{"formula": "amorphous LaAlO₃", "xc": "r2SCAN+rVV10", "remark": "a learned potential made the glass; this method failed its lab check; its conductivities tend to be low", "harmonic Allen-Feldman heat conductivity at 300 K [W/mK]": 0.773, "heat diffusivity at 300 K [mm²/s]": 0.356}
{"formula": "amorphous Al57Si36Y7 oxide", "xc": "r2SCAN+rVV10", "remark": "a learned potential made the glass; this method failed its lab check; its conductivities tend to be low", "harmonic Allen-Feldman heat conductivity at 300 K [W/mK]": 1.06, "heat diffusivity at 300 K [mm²/s]": 0.496}
{"formula": "amorphous Zr–Ti–O (17 at.% Zr, 16.3 at.% Ti and 66.7 at.% O)", "xc": "r2SCAN+rVV10", "remark": "a learned potential made the glass; this method failed its lab check; its conductivities tend to be low", "harmonic Allen-Feldman heat conductivity at 300 K [W/mK]": 1.11, "heat diffusivity at 300 K [mm²/s]": 0.425}
{"formula": "amorphous InGeSe (atomic ratio In:Ge:Se = 17:15:68)", "xc": "r2SCAN+rVV10", "remark": "a learned potential made the glass; this method failed its lab check; its conductivities tend to be low", "harmonic Allen-Feldman heat conductivity at 300 K [W/mK]": 0.155, "heat diffusivity at 300 K [mm²/s]": 0.115}
{"formula": "amorphous Hf–Al–Si–O–N (18.6 at.% Hf, 14.5 at.% Al, 4.1 at.% Si, 54.7 at.% O and 8.2 at.% N)", "xc": "r2SCAN+rVV10", "remark": "a learned potential made the glass; this method failed its lab check; its conductivities tend to be low", "harmonic Allen-Feldman heat conductivity at 300 K [W/mK]": 0.817, "heat diffusivity at 300 K [mm²/s]": 0.336}
{"formula": "amorphous Zn–In–O (32.6 at.% Zn, 14 at.% In and 53.5 at.% O)", "xc": "r2SCAN+rVV10", "remark": "a learned potential made the glass; this method failed its lab check; its conductivities tend to be low", "harmonic Allen-Feldman heat conductivity at 300 K [W/mK]": 0.775, "heat diffusivity at 300 K [mm²/s]": 0.292}
{"formula": "amorphous GeSiTe (atomic ratio Ge:Si:Te = 21:40:39)", "xc": "r2SCAN+rVV10", "remark": "a learned potential made the glass; this method failed its lab check; its conductivities tend to be low", "harmonic Allen-Feldman heat conductivity at 300 K [W/mK]": 0.163, "heat diffusivity at 300 K [mm²/s]": 0.125}
{"formula": "amorphous AgSiSbTe (atomic ratio Ag:Si:Sb:Te = 5:23:21:51)", "xc": "r2SCAN+rVV10", "remark": "a learned potential made the glass; this method failed its lab check; its conductivities tend to be low", "harmonic Allen-Feldman heat conductivity at 300 K [W/mK]": 0.127, "heat diffusivity at 300 K [mm²/s]": 0.106}
{"formula": "amorphous Ge5Se63Te32", "xc": "r2SCAN+rVV10", "remark": "a learned potential made the glass; this method failed its lab check; its conductivities tend to be low", "harmonic Allen-Feldman heat conductivity at 300 K [W/mK]": 0.135, "heat diffusivity at 300 K [mm²/s]": 0.110}
{"formula": "amorphous GeTeSe (atomic ratio Ge:Te:Se = 22:55:23)", "xc": "r2SCAN+rVV10", "remark": "a learned potential made the glass; this method failed its lab check; its conductivities tend to be low", "harmonic Allen-Feldman heat conductivity at 300 K [W/mK]": 0.125, "heat diffusivity at 300 K [mm²/s]": 0.106}
{"formula": "amorphous In–Sn–Zn–O (22.6 at.% In, 11.9 at.% Sn, 3.8 at.% Zn and 61.6 at.% O)", "xc": "r2SCAN+rVV10", "remark": "a learned potential made the glass; this method failed its lab check; its conductivities tend to be low", "harmonic Allen-Feldman heat conductivity at 300 K [W/mK]": 0.804, "heat diffusivity at 300 K [mm²/s]": 0.325}
{"formula": "amorphous GaGeTeSe (atomic ratio Ga:Ge:Te:Se = 17:45:12:26)", "xc": "r2SCAN+rVV10", "remark": "a learned potential made the glass; this method failed its lab check; its conductivities tend to be low", "harmonic Allen-Feldman heat conductivity at 300 K [W/mK]": 0.232, "heat diffusivity at 300 K [mm²/s]": 0.154}
{"formula": "amorphous In–Sn–Si–O (19.8 at.% In, 14.7 at.% Sn, 2.2 at.% Si and 63.4 at.% O)", "xc": "r2SCAN+rVV10", "remark": "a learned potential made the glass; this method failed its lab check; its conductivities tend to be low", "harmonic Allen-Feldman heat conductivity at 300 K [W/mK]": 0.770, "heat diffusivity at 300 K [mm²/s]": 0.315}
{"formula": "amorphous GeAsSe (atomic ratio Ge:As:Se = 14:16:70)", "xc": "r2SCAN+rVV10", "remark": "a learned potential made the glass; this method failed its lab check; its conductivities tend to be low", "harmonic Allen-Feldman heat conductivity at 300 K [W/mK]": 0.143, "heat diffusivity at 300 K [mm²/s]": 0.109}
{"formula": "amorphous GeSiSbTe (atomic ratio Ge:Si:Sb:Te = 20:14:20:46)", "xc": "r2SCAN+rVV10", "remark": "a learned potential made the glass; this method failed its lab check; its conductivities tend to be low", "harmonic Allen-Feldman heat conductivity at 300 K [W/mK]": 0.135, "heat diffusivity at 300 K [mm²/s]": 0.111}
{"formula": "a-Se-As-Te-S (17 at.% As, 13 at.% Te and 12 at.% S, balance Se)", "xc": "r2SCAN+rVV10", "remark": "a learned potential made the glass; this method failed its lab check; its conductivities tend to be low", "harmonic Allen-Feldman heat conductivity at 300 K [W/mK]": 0.133, "heat diffusivity at 300 K [mm²/s]": 0.102}
{"formula": "amorphous Si–Al–P–O (22.8 at.% Si, 6 at.% Al, 4.7 at.% P and 66.4 at.% O)", "xc": "r2SCAN+rVV10", "remark": "a learned potential made the glass; this method failed its lab check; its conductivities tend to be low", "harmonic Allen-Feldman heat conductivity at 300 K [W/mK]": 0.877, "heat diffusivity at 300 K [mm²/s]": 0.515}
{"formula": "amorphous Al–La–Ti–O (31.3 at.% Al, 6.3 at.% La, 2 at.% Ti and 60.4 at.% O)", "xc": "r2SCAN+rVV10", "remark": "a learned potential made the glass; this method failed its lab check; its conductivities tend to be low", "harmonic Allen-Feldman heat conductivity at 300 K [W/mK]": 1.15, "heat diffusivity at 300 K [mm²/s]": 0.480}
{"formula": "amorphous Nb–La–Ti–Si–O (18.9 at.% Nb, 5.3 at.% La, 3.7 at.% Ti, 3.1 at.% Si and 68.9 at.% O)", "xc": "r2SCAN+rVV10", "remark": "a learned potential made the glass; this method failed its lab check; its conductivities tend to be low", "harmonic Allen-Feldman heat conductivity at 300 K [W/mK]": 0.757, "heat diffusivity at 300 K [mm²/s]": 0.346}
{"formula": "amorphous GeSiTe (atomic ratio Ge:Si:Te = 10:37:53)", "xc": "r2SCAN+rVV10", "remark": "a learned potential made the glass; this method failed its lab check; its conductivities tend to be low", "harmonic Allen-Feldman heat conductivity at 300 K [W/mK]": 0.130, "heat diffusivity at 300 K [mm²/s]": 0.112}
{"formula": "amorphous Hf–Si–O–N (25 at.% Hf, 13.5 at.% Si, 30.8 at.% O and 30.8 at.% N)", "xc": "r2SCAN+rVV10", "remark": "a learned potential made the glass; this method failed its lab check; its conductivities tend to be low", "harmonic Allen-Feldman heat conductivity at 300 K [W/mK]": 0.684, "heat diffusivity at 300 K [mm²/s]": 0.297}
{"formula": "amorphous SbSe (atomic ratio Sb:Se = 27:73)", "xc": "r2SCAN+rVV10", "remark": "this method failed its lab check; its conductivities tend to be low", "harmonic Allen-Feldman heat conductivity at 300 K [W/mK]": 0.153, "heat diffusivity at 300 K [mm²/s]": 0.117}
{"formula": "amorphous GeSbSe (atomic ratio Ge:Sb:Se = 24:38:38)", "xc": "r2SCAN+rVV10", "remark": "a learned potential made the glass; this method failed its lab check; its conductivities tend to be low", "harmonic Allen-Feldman heat conductivity at 300 K [W/mK]": 0.161, "heat diffusivity at 300 K [mm²/s]": 0.118}
{"formula": "amorphous Al–Ti–O (26 at.% Al, 11.7 at.% Ti and 62.3 at.% O)", "xc": "r2SCAN+rVV10", "remark": "a learned potential made the glass; this method failed its lab check; its conductivities tend to be low", "harmonic Allen-Feldman heat conductivity at 300 K [W/mK]": 1.42, "heat diffusivity at 300 K [mm²/s]": 0.554}